{"formula": "ScOBr on SnSe2", "xc": "HSE06 with r²SCAN's spin-orbit shift", "calculated Eg(SnSe2) [eV]": 1.45, "calculated Eg(ScOBr) [eV]": 4.83}
{"formula": "tetragonal La2NiRh3Sn4", "sg": "P-4m2", "xc": "DFT (r2SCAN)", "interband ε2 at 3 eV": 8.1, "interband ε2 at 5 eV": 7.4}
{"formula": "CoPd5P", "sg": "P4/mmm", "xc": "DFT (r2SCAN)", "principal component of the electric field gradient at the cobalt site [×10²¹ V/m²]": -2.02, "ηQ(Co)": 0.00, "size of the Co NMR quadrupolar coupling CQ [MHz]": 20.5, "highest-frequency Co NQR line [MHz]": 4.40, "principal component of the electric field gradient at the phosphorus site [×10²¹ V/m²]": 0.55, "ηQ(P)": 0.00}
{"formula": "Y4CoIn3", "sg": "P4/mmm", "xc": "DFT (r2SCAN)", "E_form [eV/atom]": -0.5}
{"formula": "monoclinic BaTi2F10", "sg": "C2/c", "case": "at 300 K", "xc": "DFT (r2SCAN)", "phonon frequency below which 50% of the heat is carried for a grain size of 100 nm [cm-1]": 49, "phonon frequency below which 90% of the heat is carried for a grain size of 100 nm [cm-1]": 453}
{"formula": "triclinic Ti2NbO5", "sg": "P-1", "xc": "r²SCAN+U", "calculated E_gap [eV]": 0.7}
{"formula": "Ba4SrO5", "sg": "I4/m", "xc": "rigid-ion Morse (force field)", "lowest Γ-point phonon frequency excluding acoustic modes (imaginary reported as negative) [cm-1]": 88.56}
{"formula": "monoclinic CsCo3O6", "sg": "C2/m", "xc": "r²SCAN+rVV10", "total magnetic moment per atom [μB/atom]": 0.2}
{"formula": "Cu2HgSiSeTe3", "sg": "Cc", "xc": "DFT-PBEsol", "E_form [eV/atom]": -0.1}
{"formula": "C14H14ClN3O2", "sg": "P21", "xc": "r²SCAN+rVV10", "E_hull [meV atom⁻¹]": 278, "energy of cohesion [eV/atom]": 4.89, "crystal density [g/cm3]": 1.49}
{"formula": "monoclinic LaInSn2Br8", "sg": "P2/m", "xc": "r²SCAN + spin-orbit coupling", "spin-splitting energy ΔE (VB) [meV]": 0.00, "spin-splitting parameter α of the valence band [eV Å]": 0.00, "conduction-band spin splitting Δc [meV]": 0.00, "spin-splitting coefficient αCB [eV Å]": 0.00}
{"formula": "tetragonal Sr2Rh4PdSn3", "sg": "P-4m2", "xc": "DFT (r2SCAN)", "interband ε2 at 3 eV": 10, "interband ε2 at 5 eV": 4.0}